Task: estimate the GGA-PBEsol result for CaReSb2 (P4/nmm, #129).
Answer: cell volume 186.5 Å³ and number of formula units Z 2